Calculated properties

At the r2SCAN+rVV10 level, C11H8N2 (Cc) shows a mean Bader effective charge QB of C of 0.17 e, a mean Bader effective charge QB of H of 0.11 e and a mean Bader effective charge QB of N of -1.35 e.

According to r2SCAN+rVV10, hexagonal Rb₆VP₄ (P6₃mc) has a net magnetic moment μ of 0.09 Bohr magnetons per atom.

According to r²SCAN, Zr substituting for La in LaPd (Pnma) (6.25% Zr) has an a-axis length of 7.391 Å, a lattice constant b of 4.725 Å, a cell parameter along the c axis of 5.749 Å, a mean distance between the dopant and its 7 nearest neighbours of 2.894 Å and a volume change per atom of -1.764 %.

At the HSE level, the Mg_Si-B_Si complex in quartz (silica) (P3₂21) shows a trap level Et − Ev (0/-) of 3.26 eV, a trap depth Ec − Et (0/-) of 4.52 eV, a trap level Et − Ev (-/2-) of 3.41 eV and a trap depth Ec − Et (-/2-) of 4.37 eV.

At the HSE level, monoclinic Na₂Rh₃O₆ (C2/m) shows a calculated band gap of 0.27 eV.

According to r2SCAN+rVV10, monoclinic tin diselenide (C2/m) has a net magnetic moment μ of 0.00 Bohr magnetons per atom.

According to r2SCAN and r2SCAN+rVV10, Sr2SeS (R-3m) has a static dielectric constant κ of 10.2.

According to HSE06 with spin–orbit coupling, conduction-band electrons in erniggliite (Tl₂SnAs₂S₆) has a peak τ-scaled power factor σS²/τ at 300 K of 2.5 ×10¹⁰ W/(m K² s), a peak τ-scaled power factor σS²/τ at 600 K of 7.1 ×10¹⁰ W/(m K² s) and a peak τ-scaled power factor σS²/τ at 900 K of 13 ×10¹⁰ W/(m K² s).

At the r2SCAN with spin–orbit coupling level, tetragonal CaCu₂F₁₁ (I4/mcm) shows a magnetocrystalline anisotropy constant of -0.066 MJ/m³ and an E_MCA of -0.039 meV per magnetic atom.

At the HSE06 with spin–orbit coupling level, conduction-band electrons in hexagonal tungsten diselenide (P6₃mc) shows a Seebeck coefficient at 300 K and a carrier concentration of 1e+18 cm⁻³ of -562 μV/K, a Seebeck coefficient at 300 K and a carrier concentration of 1e+19 cm⁻³ of -365 μV/K, a Seebeck coefficient at 300 K and a carrier concentration of 1e+20 cm⁻³ of -177 μV/K and a Seebeck coefficient at 300 K and a carrier concentration of 1e+21 cm⁻³ of -65 μV/K.

According to HSE, monoclinic CsMgInAs₂ (C2/m) has a calculated minimum direct band gap of 1.40 eV and a calculated band gap including spin-orbit coupling of 1.31 eV.

According to r2SCANh, Sr6YGa(BO3)6 (R-3) has a calculated band gap of 6.36 eV.

According to HSE, tetragonal BaCaIn₂Al₂Te₈ (P422) (-3% biaxial strain in the (001) plane) has a calculated minimum vertical band gap of 1.605 eV.

At the r²SCAN level, orthorhombic Ca₄PdAu₃ (Pmm2) shows a Pd 4d orbital occupancy per atom of 9.7, an occupied Pd 4d band centre relative to EF of -2.63 eV, an Au 5d orbital occupancy per atom of 9.8 and an occupied Au 5d band centre relative to EF of -4.87 eV.

According to r2SCAN+rVV10 shifted to the HSE06 gap, plumboselite (Pb3O2(SeO3)) (Cmc21) has an a-axis refractive index at 589 nm of 2.37, a refractive index nb at 589 nm of 2.34 and an index of refraction for c-polarized light (589 nm) of 2.29.

According to r2SCAN+rVV10, monoclinic Na₂CeHfTe₄ (P2/m) has a Ce-projected spin moment magnitude from a calculation with spin-orbit coupling of 1.07 μB and a Hf-projected spin moment magnitude from a calculation with spin-orbit coupling of 0.24 μB.